{"formula": "La6Rh2Sn", "sg": "C2/m", "xc": "DFT (r2SCAN)", "unscreened free-electron (Drude) plasma energy [eV]": 2.86, "minimum principal-axis bare plasma energy ħω_p,min [eV]": 2.69, "lowest-energy plasmon [eV]": 10.99, "plasmonic quality factor −ε_1/ε_2 at 633 nm": 0.11, "solar absorptance of an opaque sample [%]": 41, "light transmittance τ_v of a 10 nm layer [%]": 24}
{"formula": "tetragonal CaSr", "sg": "#129", "xc": "DFT (r2SCAN)", "unscreened free-electron (Drude) plasma energy [eV]": 3.45, "lowest-energy plasmon [eV]": 4.26, "transparency bandwidth above the plasmon resonance [eV]": 0.00, "plasmonic quality factor −ε_1/ε_2 at 633 nm": 1.9, "solar absorptance of an opaque sample [%]": 28, "light transmittance τ_v of a 10 nm layer [%]": 65}
{"formula": "V4GeC2P", "sg": "P-6m2", "xc": "DFT (r2SCAN)", "unscreened free-electron (Drude) plasma energy [eV]": 4.04, "minimum principal-axis bare plasma energy ħω_p,min [eV]": 3.80, "lowest-energy plasmon [eV]": 22.27, "plasmonic quality factor −ε_1/ε_2 at 633 nm": 0.02, "solar absorptance of an opaque sample [%]": 44, "light transmittance τ_v of a 10 nm layer [%]": 27}
{"formula": "RuPd3Al4", "sg": "P4/mmm", "xc": "DFT (r2SCAN)", "unscreened free-electron (Drude) plasma energy [eV]": 5.82, "minimum principal-axis bare plasma energy ħω_p,min [eV]": 4.79, "lowest-energy plasmon [eV]": 18.88, "plasmonic quality factor −ε_1/ε_2 at 633 nm": 0.63, "solar absorptance of an opaque sample [%]": 37, "light transmittance τ_v of a 10 nm layer [%]": 41}
{"formula": "tetragonal Sc2ZnZr2", "sg": "#139", "xc": "DFT (r2SCAN)", "unscreened free-electron (Drude) plasma energy [eV]": 3.11, "minimum principal-axis bare plasma energy ħω_p,min [eV]": 1.84, "lowest-energy plasmon [eV]": 14.47, "plasmonic quality factor −ε_1/ε_2 at 633 nm": 0.43, "solar absorptance of an opaque sample [%]": 38, "light transmittance τ_v of a 10 nm layer [%]": 34}
{"formula": "tetragonal BLaNPt", "sg": "#129", "xc": "DFT (r2SCAN)", "unscreened free-electron (Drude) plasma energy [eV]": 4.51, "minimum principal-axis bare plasma energy ħω_p,min [eV]": 4.38, "lowest-energy plasmon [eV]": 14.00, "solar absorptance of an opaque sample [%]": 54, "light transmittance τ_v of a 10 nm layer [%]": 59, "width of the hyperbolic frequency range [eV]": 0.00}
{"formula": "orthorhombic BaN4Ni2", "sg": "#65", "xc": "DFT (r2SCAN)", "unscreened free-electron (Drude) plasma energy [eV]": 4.07, "minimum principal-axis bare plasma energy ħω_p,min [eV]": 1.17, "lowest-energy plasmon [eV]": 6.72, "solar absorptance of an opaque sample [%]": 58, "width of the hyperbolic frequency range [eV]": 1.44}
{"formula": "tetragonal AsPPd2Sr", "sg": "#107", "xc": "DFT (r2SCAN)", "unscreened free-electron (Drude) plasma energy [eV]": 4.83, "minimum principal-axis bare plasma energy ħω_p,min [eV]": 4.35, "lowest-energy plasmon [eV]": 13.88, "solar absorptance of an opaque sample [%]": 49, "light transmittance τ_v of a 10 nm layer [%]": 42, "width of the hyperbolic frequency range [eV]": 0.00}
{"formula": "Zr2FeCo", "sg": "P4/mmm", "xc": "DFT (r2SCAN)", "unscreened free-electron (Drude) plasma energy [eV]": 5.08, "lowest-energy plasmon [eV]": 16.45, "solar absorptance of an opaque sample [%]": 46, "light transmittance τ_v of a 10 nm layer [%]": 21, "width of the hyperbolic frequency range [eV]": 0.00, "average interband dielectric loss factor ε″ over the 800–2500 nm band": 17}
{"formula": "MnP-type PdSi", "sg": "#62", "xc": "DFT (r2SCAN)", "unscreened free-electron (Drude) plasma energy [eV]": 5.46, "minimum principal-axis bare plasma energy ħω_p,min [eV]": 4.94, "lowest-energy plasmon [eV]": 19.69, "solar absorptance of an opaque sample [%]": 45, "light transmittance τ_v of a 10 nm layer [%]": 25, "width of the hyperbolic frequency range [eV]": 0.00}
{"formula": "Sc6Rh5In", "sg": "Immm", "xc": "DFT (r2SCAN)", "unscreened free-electron (Drude) plasma energy [eV]": 3.78, "minimum principal-axis bare plasma energy ħω_p,min [eV]": 3.39, "lowest-energy plasmon [eV]": 12.55, "plasmonic quality factor −ε_1/ε_2 at 633 nm": 0.44, "solar absorptance of an opaque sample [%]": 40, "light transmittance τ_v of a 10 nm layer [%]": 51}
{"formula": "HfPdAuZn", "sg": "F-43m", "xc": "DFT (r2SCAN)", "unscreened free-electron (Drude) plasma energy [eV]": 5.70, "lowest-energy plasmon [eV]": 12.67, "plasmonic quality factor −ε_1/ε_2 at 633 nm": 1.1, "solar absorptance of an opaque sample [%]": 35, "light transmittance τ_v of a 10 nm layer [%]": 55, "average interband dielectric loss factor ε″ over the 800–2500 nm band": 41}
{"formula": "tetragonal Cu2Zn9Zr", "sg": "#141", "xc": "DFT (r2SCAN)", "unscreened free-electron (Drude) plasma energy [eV]": 3.71, "minimum principal-axis bare plasma energy ħω_p,min [eV]": 3.60, "lowest-energy plasmon [eV]": 13.04, "plasmonic quality factor −ε_1/ε_2 at 633 nm": 0.01, "solar absorptance of an opaque sample [%]": 39, "light transmittance τ_v of a 10 nm layer [%]": 17}
{"formula": "Ti2CuSi2", "sg": "C2/m", "xc": "DFT (r2SCAN)", "unscreened free-electron (Drude) plasma energy [eV]": 3.04, "minimum principal-axis bare plasma energy ħω_p,min [eV]": 2.74, "lowest-energy plasmon [eV]": 18.64, "solar absorptance of an opaque sample [%]": 47, "light transmittance τ_v of a 10 nm layer [%]": 26, "width of the hyperbolic frequency range [eV]": 0.00}
{"formula": "tetragonal CaGa5Ni", "sg": "#123", "xc": "DFT (r2SCAN)", "unscreened free-electron (Drude) plasma energy [eV]": 5.81, "minimum principal-axis bare plasma energy ħω_p,min [eV]": 4.91, "lowest-energy plasmon [eV]": 14.19, "plasmonic quality factor −ε_1/ε_2 at 633 nm": 0.34, "solar absorptance of an opaque sample [%]": 31, "light transmittance τ_v of a 10 nm layer [%]": 14}
{"formula": "orthorhombic AlCuGaHf", "sg": "#47", "xc": "DFT (r2SCAN)", "unscreened free-electron (Drude) plasma energy [eV]": 5.28, "minimum principal-axis bare plasma energy ħω_p,min [eV]": 4.90, "lowest-energy plasmon [eV]": 16.40, "solar absorptance of an opaque sample [%]": 45, "light transmittance τ_v of a 10 nm layer [%]": 25, "width of the hyperbolic frequency range [eV]": 0.00}